Calculated properties

Task: estimate the r2SCAN + SOC result for p-type transport in PbZnF6 (space group #148).
Answer: Seebeck coefficient at 300 K (doping 1e+18 per cm³) 776 μV/K, Seebeck coefficient at 300 K (doping 1e+19 per cm³) 578 μV/K, Seebeck coefficient at 300 K (doping 1e+20 per cm³) 379 μV/K and Seebeck coefficient at 300 K (doping 1e+21 per cm³) 182 μV/K

Q: What does r2SCAN + SOC give for p-type transport in MgCd3Te4 (space group #38)?
A: The Seebeck coefficient at 300 K (doping 1e+18 per cm³) is 484 μV/K, the Seebeck coefficient at 300 K (doping 1e+19 per cm³) is 291 μV/K, the Seebeck coefficient at 300 K (doping 1e+20 per cm³) is 122 μV/K and the Seebeck coefficient at 300 K (doping 1e+21 per cm³) is 33 μV/K.

Task: estimate the r2SCAN + SOC result for p-type transport in SrP2 (space group #14) (remark: The undoped crystal's own electrons and holes change the coefficient by 10 μV/K or more up to 10¹⁸ per cm³ at 900 K, and the second set's often at heavier doping and lower temperature too. Those values hang on the gap, and on giving electrons and holes the same relaxation time. r2SCAN usually makes a gap too narrow. HSE06 gives these bands a gap of 1.44 eV).
Answer: Seebeck coefficient at 300 K (doping 1e+18 per cm³) 530 μV/K, Seebeck coefficient at 300 K (doping 1e+19 per cm³) 332 μV/K, Seebeck coefficient at 300 K (doping 1e+20 per cm³) 147 μV/K and Seebeck coefficient at 300 K (doping 1e+21 per cm³) 45 μV/K

Task: estimate the r2SCAN + SOC result for electrons in ZrSn2O6 (space group P-31m).
Answer: Seebeck coefficient at 300 K (doping 1e+18 per cm³) -377 μV/K, Seebeck coefficient at 300 K (doping 1e+19 per cm³) -189 μV/K, Seebeck coefficient at 300 K (doping 1e+20 per cm³) -60 μV/K and Seebeck coefficient at 300 K (doping 1e+21 per cm³) -78 μV/K

Q: What does HSE06 + SOC give for electron transport in LaPtSbO6 (space group #149)?
A: The Seebeck coefficient at 300 K (doping 1e+18 per cm³) is -641 μV/K, the Seebeck coefficient at 300 K (doping 1e+19 per cm³) is -444 μV/K, the Seebeck coefficient at 300 K (doping 1e+20 per cm³) is -260 μV/K and the Seebeck coefficient at 300 K (doping 1e+21 per cm³) is -121 μV/K.

Q: What does r2SCAN + SOC give for electron transport in Sr5SnSe6 (space group #12)?
A: The Seebeck coefficient at 300 K (doping 1e+18 per cm³) is -496 μV/K, the Seebeck coefficient at 300 K (doping 1e+19 per cm³) is -300 μV/K, the Seebeck coefficient at 300 K (doping 1e+20 per cm³) is -125 μV/K and the Seebeck coefficient at 300 K (doping 1e+21 per cm³) is -27 μV/K.

Q: What does r2SCAN + SOC give for electron transport in Ru4Al3B2 (space group #123) (remark: The undoped crystal's own electrons and holes change the coefficient by 10 μV/K or more up to 10²¹ per cm³ at 300 K, up to 10²¹ at 600 K and up to 10²¹ at 900 K, and the second set's often at heavier doping and lower temperature too. Those values, of which some even have their sign reversed, hang on the overlap, and on giving electrons and holes the same relaxation time. r2SCAN can close a real gap. HSE06 gives these bands no gap)?
A: The Seebeck coefficient at 300 K (doping 1e+18 per cm³) is 0 μV/K, the Seebeck coefficient at 300 K (doping 1e+19 per cm³) is 0 μV/K, the Seebeck coefficient at 300 K (doping 1e+20 per cm³) is 0 μV/K and the Seebeck coefficient at 300 K (doping 1e+21 per cm³) is 2 μV/K.

Q: What does HSE06 + SOC give for p-type transport in Zn4B6O13 (space group #217)?
A: The Seebeck coefficient at 300 K (doping 1e+18 per cm³) is 786 μV/K, the Seebeck coefficient at 300 K (doping 1e+19 per cm³) is 588 μV/K, the Seebeck coefficient at 300 K (doping 1e+20 per cm³) is 390 μV/K and the Seebeck coefficient at 300 K (doping 1e+21 per cm³) is 192 μV/K.

Task: estimate the HSE06 + SOC result for electron transport in chalcopyrite cadmium silicon phosphide.
Answer: Seebeck coefficient at 300 K (doping 1e+18 per cm³) -361 μV/K, Seebeck coefficient at 300 K (doping 1e+19 per cm³) -175 μV/K and Seebeck coefficient at 300 K (doping 1e+20 per cm³) -57 μV/K

Task: estimate the r2SCAN + SOC result for electron transport in M-type lutetium tantalate (space group #15).
Answer: Seebeck coefficient at 300 K (doping 1e+18 per cm³) -661 μV/K, Seebeck coefficient at 300 K (doping 1e+19 per cm³) -463 μV/K, Seebeck coefficient at 300 K (doping 1e+20 per cm³) -268 μV/K and Seebeck coefficient at 300 K (doping 1e+21 per cm³) -100 μV/K

Q: What does r2SCAN+U + SOC give for electron transport in hexagonal strontium nickelate (space group #194)?
A: The Seebeck coefficient at 300 K (doping 1e+18 per cm³) is -703 μV/K, the Seebeck coefficient at 300 K (doping 1e+19 per cm³) is -504 μV/K, the Seebeck coefficient at 300 K (doping 1e+20 per cm³) is -308 μV/K and the Seebeck coefficient at 300 K (doping 1e+21 per cm³) is -129 μV/K.

Q: What does r2SCAN + SOC give for electrons in Ca3Si3O8(OH)2 (space group P-1)?
A: The Seebeck coefficient at 300 K (doping 1e+18 per cm³) is -401 μV/K, the Seebeck coefficient at 300 K (doping 1e+19 per cm³) is -210 μV/K and the Seebeck coefficient at 300 K (doping 1e+20 per cm³) is -67 μV/K.

Task: estimate the r2SCAN + SOC result for p-type transport in bismuth tungstate (space group #36).
Answer: Seebeck coefficient at 300 K (doping 1e+18 per cm³) 714 μV/K, Seebeck coefficient at 300 K (doping 1e+19 per cm³) 516 μV/K, Seebeck coefficient at 300 K (doping 1e+20 per cm³) 319 μV/K and Seebeck coefficient at 300 K (doping 1e+21 per cm³) 139 μV/K

Q: What does r2SCAN + SOC give for p-type transport in MgCdGe2P4 (space group #82)?
A: The Seebeck coefficient at 300 K (doping 1e+18 per cm³) is 454 μV/K, the Seebeck coefficient at 300 K (doping 1e+19 per cm³) is 276 μV/K, the Seebeck coefficient at 300 K (doping 1e+20 per cm³) is 150 μV/K and the Seebeck coefficient at 300 K (doping 1e+21 per cm³) is 62 μV/K.

Q: What does r2SCAN + SOC give for electron transport in Ba3SrNb2O9 (space group #164)?
A: The Seebeck coefficient at 300 K (doping 1e+18 per cm³) is -665 μV/K, the Seebeck coefficient at 300 K (doping 1e+19 per cm³) is -469 μV/K, the Seebeck coefficient at 300 K (doping 1e+20 per cm³) is -280 μV/K and the Seebeck coefficient at 300 K (doping 1e+21 per cm³) is -104 μV/K.

Q: What does HSE06 + SOC give for electrons in Zn2ScSbO6 (space group R3)?
A: The Seebeck coefficient at 300 K (doping 1e+18 per cm³) is -356 μV/K, the Seebeck coefficient at 300 K (doping 1e+19 per cm³) is -171 μV/K and the Seebeck coefficient at 300 K (doping 1e+20 per cm³) is -49 μV/K.